RPBE predicts that the (100) δ-hafnium(III) nitride surface has a RPBE E_ads(CO, molecular) of -0.87 eV.